{"formula": "Na₄AcO₄", "sg": "C2/m, No. 12", "xc": "r2SCAN", "saturation magnetization [T]": 0.077, "spin polarisation at the Fermi level [%]": -100}
{"formula": "MnF₃ (manganese(III) fluoride)", "sg": "P321, No. 150", "xc": "r²SCAN+U", "saturation magnetization [T]": 0.99}
{"formula": "CeRu3Si2", "sg": "P6/mmm", "xc": "r2SCAN", "saturation magnetization [T]": 0.051, "spin polarisation at the Fermi level [%]": 33}
{"formula": "SrNiRhSb2", "sg": "P4/nmm", "xc": "r2SCAN", "saturation magnetization [T]": 0.039, "spin polarisation at the Fermi level [%]": 6}
{"formula": "antiperovskite tetramanganese nitride", "sg": "Pm-3m, No. 221", "experiment": "saturation magnetisation 0.23 T (cubic, 298 K)", "xc": "r2SCAN", "saturation magnetization [T]": 1.08, "spin polarisation at the Fermi level [%]": -19}
{"formula": "NiPd14Sb", "sg": "Amm2", "xc": "r2SCAN", "saturation magnetization [T]": 0.17, "spin polarisation at the Fermi level [%]": -48}
{"formula": "Y6NiGa2", "sg": "P-62m", "xc": "r2SCAN", "saturation magnetization [T]": 0.15, "spin polarisation at the Fermi level [%]": 60}
{"formula": "Tl2SrNpF8", "sg": "Pmmm", "xc": "r²SCAN+U", "saturation magnetization [T]": 0.16}
{"formula": "Ra₂Cu₃O₄Br₂", "sg": "I4/mmm, No. 139", "xc": "r²SCAN+U", "saturation magnetization [T]": 0.048}
{"formula": "FePdPt₄", "sg": "P4/mmm, No. 123", "xc": "r2SCAN", "saturation magnetization [T]": 0.61, "spin polarisation at the Fermi level [%]": -24}
{"formula": "TaCrPt₆", "sg": "P4/mmm, No. 123", "xc": "r2SCAN", "saturation magnetization [T]": 0.35, "spin polarisation at the Fermi level [%]": 47}
{"formula": "CoIr₃", "sg": "Pmm2, No. 25", "xc": "r2SCAN", "saturation magnetization [T]": 0.64, "spin polarisation at the Fermi level [%]": -25}
{"formula": "Zr₂MnNi₉", "sg": "P4/mmm, No. 123", "xc": "r2SCAN", "saturation magnetization [T]": 0.44, "spin polarisation at the Fermi level [%]": -22}
{"formula": "MoFeNi₁₄", "sg": "P4/mmm, No. 123", "xc": "r2SCAN", "saturation magnetization [T]": 0.73, "spin polarisation at the Fermi level [%]": -75}
{"formula": "CoCrGeO₆", "sg": "P4₂nm, No. 102", "xc": "r²SCAN+U", "saturation magnetization [T]": 0.14, "spin polarisation at the Fermi level [%]": 100}
{"formula": "Ca₂NiIO₆", "sg": "P2₁/c, No. 14", "xc": "r²SCAN+U", "saturation magnetization [T]": 0.11, "spin polarisation at the Fermi level [%]": -45}
{"formula": "La₁₂Si₅Bi", "sg": "Immm, No. 71", "xc": "r2SCAN", "saturation magnetization [T]": 0.073, "spin polarisation at the Fermi level [%]": 25}
{"formula": "Cs₃Am₂Cl₈", "sg": "P-1, No. 2", "xc": "r²SCAN+rVV10", "saturation magnetization [T]": 0.33, "spin polarisation at the Fermi level [%]": 100}
{"formula": "SrPa₄O₁₀", "sg": "I4/mmm, No. 139", "xc": "r2SCAN", "saturation magnetization [T]": 0.11, "spin polarisation at the Fermi level [%]": 78}
{"formula": "CdScPuO₆", "sg": "P-31c, No. 163", "xc": "r2SCAN", "saturation magnetization [T]": 0.097}
{"formula": "Ba₄AgAu", "sg": "P4/mmm, No. 123", "xc": "r2SCAN", "saturation magnetization [T]": 0.011, "spin polarisation at the Fermi level [%]": -15}
{"formula": "Ba₂ScAg₃Sb₄", "sg": "P-4m2, No. 115", "xc": "r²SCAN+rVV10", "saturation magnetization [T]": 0.019, "spin polarisation at the Fermi level [%]": 38}
{"formula": "Sc₆ZnP₂", "sg": "P-62m, No. 189", "xc": "r2SCAN", "saturation magnetization [T]": 0.41, "spin polarisation at the Fermi level [%]": 54}
{"formula": "YScMg₃", "sg": "P-1, No. 2", "xc": "r2SCAN", "saturation magnetization [T]": 0.046, "spin polarisation at the Fermi level [%]": 7}